At the SCAN level, trigonal CsGeP (space group P3m1) shows a unit-cell volume of 87.03 Å³ and a number of formula units Z of 1.
According to DFT (r2SCAN), tetragonal copper cadmium oxide Cu2CdO2 (space group P41212) has a unit cell volume of 267.6 Å³ and a number of formula units Z of 4.
According to DFT (LDA), cubic antiperovskite Ba3NSb (space group Pm-3m) has a unit-cell volume of 157.7 Å³ and a number of atoms in the cell of 5.
At the BLYP level, cubic ytterbium (space group Fm-3m) shows a unit-cell volume (4 atoms) of 149.1 Å³.
At the PET-OMat-S (machine-learned potential) level, fluorite-type CoSi2 (space group Fm-3m) shows a unit cell volume (Z = 4) of 153.7 Å³ and a volume per atom of 12.81 Å³.
At the DFT (PBEsol) level, La2InTe (space group R-3m) shows a cell volume (hexagonal axes) of 399.0 Å³, a number of atoms in the cell of 12 and a volume per atom of 33.25 Å³.
According to DFT (r2SCAN), monoclinic gallium niobate (space group C2/m) has a cell volume V (Z = 4) of 299.8 Å³.
According to r²SCAN+rVV10, triclinic ruthenium niobium oxide RuNb2O7 (space group P1) has a unit cell volume (Z = 2) of 230.2 Å³.
According to DFT (r2SCAN), Sm3NiAl3Ge2 (space group P-62m) has a cell volume (9 atoms) of 181.6 Å³.
At the optB88-vdW level, TaNb (space group Pm-3m) shows a unit-cell volume of 36.20 Å³ and a number of atoms in the cell of 2.
At the hybrid DFT (HSE06) level, monoclinic Li2SnGeSe2S2 (space group Cm) shows a unit cell volume (16 atoms) of 370.2 Å³ and a volume per atom of 23.14 Å³.
At the DFT (LDA) level, monoclinic gallium aluminum nitride GaAlN2 (space group Pm) shows a unit-cell volume of 169.6 Å³ and a number of formula units Z of 4.
According to PET-OMat-S (machine-learned potential), trigonal magnesium yttrium copper silicide MgYCu2Si2 (space group P-3m1) has a unit cell volume of 99.58 Å³ and a number of atoms in the cell of 6.
At the DFT (PBEsol) level, AlB2-type scandium diboride (space group P6/mmm) shows a unit cell volume of 29.48 Å³ and a number of formula units Z of 1.
At the DFT (PBEsol) level, orthorhombic Zr3Ge3N8 (space group Imm2) shows a conventional cell volume of 339.7 Å³, a number of atoms in the cell of 28 and a volume per atom of 12.13 Å³.
At the hybrid DFT (HSE06) level, tetragonal W-Mo-Sn compound WMoSn (space group I4/mmm) shows a cell volume (Z = 4) of 221.6 Å³.
According to DFT (r2SCAN), triclinic ruthenium iridium oxide RuIrO3 (space group P-1) has a cell volume of 881.6 Å³ and a number of formula units Z of 16.
At the hybrid DFT (HSE06) level, tetragonal beryllium indium aluminum sulfide BeInAlS4 (space group I-4) shows a conventional cell volume of 292.7 Å³ and a number of formula units Z of 2.
At the DFT (PBEsol) level, WTiSi2 (space group Pm) shows a volume of the conventional unit cell of 228.0 Å³, a number of atoms in the cell of 16 and a volume per atom of 14.25 Å³.
At the DFT (r2SCAN) level, rhombohedral SbInS3 (space group R3c) shows a unit cell volume (hexagonal axes) of 763.5 Å³, a number of atoms in the cell of 30 and a volume per atom of 25.45 Å³.
According to PET-OMat-S (machine-learned potential), WRuN (space group P4/nmm) has a unit-cell volume (Z = 2) of 69.86 Å³.
According to DFT (LDA), Ti2Au2C (space group R-3m) has a conventional cell volume (hexagonal axes, 15 atoms) of 209.2 Å³ and a volume per atom of 13.95 Å³.
According to DFT (PBEsol), tetragonal titanium indium silicide Ti2InSi (space group P4/mmm) has a volume of the unit cell of 64.89 Å³, a number of atoms in the cell of 4 and a volume per atom of 16.22 Å³.
According to hybrid DFT (HSE06), monoclinic strontium calcium tungsten oxide Sr2CaWO6 (space group P21/c) has a cell volume V (20 atoms) of 276.8 Å³.
At the DFT (r2SCAN) level, orthorhombic Y-Rh-Cu compound Y6Rh5Cu (space group Cmmm) shows a unit cell volume (24 atoms) of 482.4 Å³.
According to r²SCAN+rVV10, orthorhombic Zr3GeO (space group Cmcm) has a unit-cell volume of 333.0 Å³, a number of atoms in the cell of 20 and a volume per atom of 16.65 Å³.
At the PET-OMAD-S (machine-learned potential) level, tetragonal Ir-Pd-In compound Ir2PdIn3 (space group P4/mmm) shows a volume of the conventional unit cell (Z = 1) of 100.6 Å³.
At the DFT (PBEsol) level, tetragonal La-Y-Ag-Al compound LaYAgAl (space group P4mm) shows a unit-cell volume (4 atoms) of 98.26 Å³.
According to DFT (PBE), orthorhombic zirconium silicate (space group Imm2) has a conventional cell volume (24 atoms) of 584.8 Å³ and a volume per atom of 24.37 Å³.
According to r²SCAN+rVV10, trigonal ScGe2SbTe5 (space group P3m1) has a cell volume V (9 atoms) of 260.5 Å³ and a volume per atom of 28.94 Å³.
According to r²SCAN+rVV10, C20H20N10NiO2S4 (space group P-1) has a unit cell volume of 572.9 Å³ and a number of atoms in the cell of 57.
According to DFT (PBEsol), monoclinic Mo-Ta-Nb-W compound MoTaNb2W4 (space group C2/m) has a unit cell volume (16 atoms) of 259.2 Å³ and a volume per atom of 16.20 Å³.